tetragonal BeSO4 (I-4), holes in the valence band | HSE06 + spin-orbit coupling (remark: The holes are so heavy that they may hop rather than move in bands, which the calculation assumes) | thermopower S with 1e+18 carriers/cm³ at 900 K: 941 μV K⁻¹ | thermopower S with 1e+19 carriers/cm³ at 900 K: 743 μV K⁻¹ | thermopower S with 1e+20 carriers/cm³ at 900 K: 544 μV K⁻¹ | thermopower S with 1e+21 carriers/cm³ at 900 K: 346 μV K⁻¹
infinite-layer SrFeO2 | r²SCAN+U | hole eff. mass (ab plane): 0.58 m_e
Mo2C contact to SiGe(110) | DFT (r2SCAN) | interface energy per unit area: 1.09 J/m2
orthorhombic Nb3MoN4 (Amm2) | DFT (r2SCAN) | a-axis lattice constant: 2.937 Å | cell parameter along the b axis: 5.715 Å | lattice parameter c: 10.16 Å
film of defect chalcopyrite ZnAl2Se4(100) on monoclinic Y2MoO6(100) | r²SCAN+rVV10 | interface separation energy: 1.23 J/m2 | minimum interfacial distance: 1.82 Å | interface dipole (ID): 1.84 eV
orthorhombic NdNiGe3 (Cmmm) | DFT (r2SCAN) | shear modulus: 71.9 GPa | Young's modulus: 175 GPa | Poisson's ratio: 0.22 | mass per unit volume: 7.48 g/cc | bulk modulus under hydrostatic loading: 101 GPa | universal anisotropy factor A_U: 0.10
trigonal NbVI6 (P-31m), neutral hydrogen interstitial (H_{i}), 24-atom supercell | PBEsol+DMFT | largest persistent d-electron local moment in the paramagnet: 2.870 μB | maximum instantaneous local moment of a d shell: 3.065 μB
tetragonal Ag2GaAlTe4 (I-4) | r²SCAN+rVV10 | mean Ag on-site force constant: 53 N/m | mean Ga on-site force constant: 125 N/m | mean Al on-site force constant: 135 N/m | mean Te on-site force constant: 121 N/m
W2SeTe3 (Cm), sheet, 1 layer | r²SCAN+rVV10 (remark: doubtful) | surface EA: 3.53 eV
YBO2Se (Cmc21), +1.2% uniaxial strain along [010] | DFT-PBEsol | electron band mass: 1.96 m_e
monoclinic CaZrTi2O7 (C2), neutral oxygen interstitial (O_{i}), 33-atom supercell | hybrid DFT (HSE06) | calculated largest eigenvalue gap in the neighborhood of the Fermi level: 5.222 eV | calculated E_LUMO − E_HOMO: 5.222 eV
trigonal TaNb3In2C2 (P3m1) | DFT (r2SCAN) | colour parameter L*: 74 | a* (CIELAB colour): 2 | CIELAB b*: -4 | C*_ab: 5
(131) orthorhombic CeNiGe2 surface (Cmcm), top layer Ni, then Ge | DFT (r2SCAN) | average surface stress (f_xx + f_yy)/2 (positive in tension): 0.8 N/m
BaSr2Hf2O7 (I4/mmm) | DFT (r2SCAN) | ω_LO,max: 704 cm^-1
SrO2 (I4/mmm), (105) surface, ending in half a plane of SrO2 over SrO2, from the bulk band edges | DFT (r2SCAN) | surface EA: 0.79 eV
rhombohedral BaYTe2 (R-3m) | r²SCAN+rVV10 | absorptive part of the interband relative permittivity at 3 eV: 2.7 | absorptive part of the interband relative permittivity at 5 eV: 9.1